Simulation summary

With DFT-r2SCAN, we obtain for PuMn₂Si₂ (space group No. 139) (remark: other calculations of this phase find no net moment) a net magnetic moment per f.u. of 8.80 Bohr magnetons.
With r²SCAN+rVV10, we obtain for Pd₂InF₈ (space group No. 12) a net magnetic moment per f.u. of 0.00 Bohr magnetons.
With DFT (LDA), we obtain for Mo₄TcSiB₂ (space group No. 140) a net magnetic moment per f.u. of 0.00 Bohr magnetons.
Calculations on Ca₇Zr₄VO₁₆ (space group No. 8) with DFT-r2SCAN (remark: the magnetic order is undecided) yield a net magnetic moment per f.u. of 3.00 Bohr magnetons.
With r²SCAN+U, we obtain for AuCrF₃ (space group No. 1) (remark: the magnetic order is undecided) a net magnetic moment per f.u. of 0.00 Bohr magnetons.
With revTPSS, we obtain for Os₂Ir₃ (space group No. 166) a net magnetic moment per f.u. of 0.00 Bohr magnetons.
With DFT-r2SCAN, we obtain for Li₄Mn₂O₅ (space group No. 70) a net magnetic moment per f.u. of 0.00 Bohr magnetons.
Calculations on WVO4 (space group P21/c) with DFT-PBEsol yield a net magnetic moment per f.u. of 2.15 Bohr magnetons.